Compound; Symmetry; Theory; Result
CsBa2I5; Cmcm; HSE06 hybrid DFT; "unit cell volume 1796 Å³; number of atoms in the cell 32"
MgCdO₂; P3m1, no. 156; AM05; "unit cell volume 57.41 Å³; number of formula units Z 1; volume per atom 14.35 Å³"
Mg3ScAlN4; Pna21; r2SCAN meta-GGA; unit cell volume (72 atoms) 891.4 Å³
Sr2FeNbO6; P4/mmm; r2SCAN meta-GGA; unit cell volume (Z = 1) 126.6 Å³
SrGa₂P₂; R-3m, no. 166; vdW-DF2; "unit cell volume (hexagonal axes) 375.0 Å³; number of atoms in the cell 15; volume per atom 25.00 Å³"
ordered Ge₀.₂₅Si₀.₇₅O₂; P3₂21, no. 154; r2SCAN meta-GGA; "unit cell volume 461.9 Å³; number of atoms in the cell 36; volume per atom 12.83 Å³"
ordered In₀.₅Ga₀.₅N; P3m1, no. 156; GFN1-xTB (tight binding); unit cell volume (4 atoms) 59.91 Å³
Zr₂V₃Al; P6₃/mmc, no. 194; r2SCAN meta-GGA; "unit cell volume 210.4 Å³; number of formula units Z 2"
Hg₅SSe₃Te; Imm2, no. 44; GGA-PBEsol; "unit cell volume 583.8 Å³; number of formula units Z 2"
Ca₃MgN; Pm-3m, no. 221; SOGGA; unit cell volume (5 atoms) 121.7 Å³
Pb₅C₃Ge₂; R3m, no. 160; DFT-LDA; "unit cell volume (hexagonal axes) 614.0 Å³; number of formula units Z 3"
ordered Ga₀.₂Al₀.₈Sb; Imm2, no. 44; r²SCAN+rVV10; "unit cell volume 580.6 Å³; number of atoms in the cell 20"
YAG (YAG); -; r²SCAN+rVV10; "unit cell volume (Z = 8) 1722 Å³; volume per atom 10.76 Å³"
paraelectric lithium niobate; -; SevenNet-0 (machine-learned potential); unit cell volume (hexagonal axes, Z = 6) 334.6 Å³
CdSrSc4O8; P-31m; r2SCAN meta-GGA; "unit cell volume 229.5 Å³; number of atoms in the cell 14; volume per atom 16.39 Å³"
Mg₂InNbO₆; R3, no. 146; GGA-PBEsol; "unit cell volume (hexagonal axes) 336.1 Å³; number of formula units Z 3; volume per atom 11.20 Å³"
Ag₃Cu₂Al₃; P3m1, no. 156; PET-MAD-S 1.6 (machine-learned potential); "unit cell volume (Z = 1) 122.6 Å³; volume per atom 15.32 Å³"
Er₂Ni₂Sn; P4/mbm, no. 127; r2SCAN meta-GGA; unit cell volume (Z = 2) 189.9 Å³
SrNiRuSiGe; C2221; vdW-DF3-opt2; "unit cell volume 354.1 Å³; number of formula units Z 4"
TiPtAu₂; Pmmn, no. 59; r2SCAN meta-GGA; "unit cell volume 130.0 Å³; number of atoms in the cell 8"
Ca2MgPd2; Immm; r2SCAN meta-GGA; unit cell volume (Z = 2) 227.0 Å³
ZnGaTe₂I; Cm, no. 8; r²SCAN+rVV10; "unit cell volume 320.5 Å³; number of formula units Z 2"
SrPbZr₂O₆; Pmm2, no. 25; r²SCAN+rVV10; "unit cell volume (10 atoms) 143.6 Å³; volume per atom 14.36 Å³"
TiMo3SSe7; Pm; rev-vdW-DF2; unit cell volume (12 atoms) 244.5 Å³
CaMoO₃; P-1, no. 2; r²SCAN+rVV10; unit cell volume (Z = 2) 122.5 Å³
BeCuSn₂As₄; I-4, no. 82; PET-MAD-S 1.6 (machine-learned potential); "unit cell volume 368.5 Å³; number of formula units Z 2"
ordered Hf₂Zr₀.₅Ti₀.₅N₂; P2/m, no. 10; rev-vdW-DF2; "unit cell volume 135.8 Å³; number of atoms in the cell 10"
B2 ruthenium aluminide; -; HISS; unit cell volume (2 atoms) 26.01 Å³
Cd₃Sn₂SeTe₄; I4mm, no. 107; HSE06 hybrid DFT; "unit cell volume (20 atoms) 573.9 Å³; volume per atom 28.70 Å³"
TaW₂N₅; P31m, no. 157; r2SCAN meta-GGA; unit cell volume (24 atoms) 254.4 Å³
Rb₂LiPuF₆; Fm-3m, no. 225; r²SCAN+U; unit cell volume (40 atoms) 658.4 Å³
LiTi₄O₅; I4/m, no. 87; r2SCAN meta-GGA; "unit cell volume 184.0 Å³; number of atoms in the cell 20; volume per atom 9.200 Å³"